DFT results

crystal	symmetry	case	functional	surface ionization potential (IP) [eV]
Zn2CdSSe2 (010)	Cm, monoclinic	thickness t = 4.1 Å	GGA-PBE	5.89